Computed values

## LaLu3TeSe5 (space group P1, No. 1)
optB86b-vdW results
magnetic moment: 0.00 μB per formula unit

## AlO(OH) (space group Pmn21)
DFT (PBE) results
total spin moment per formula unit: 0.00 μB

## MgCdSi2Sb4 (space group I-4, No. 82)
DFT (r2SCAN) results
magnetic moment: 0.00 μB per formula unit

## ytterbium bromide YbBr2 (space group Pnma, No. 62)
r2SCAN+rVV10 results
total spin moment: 0.00 μB per formula unit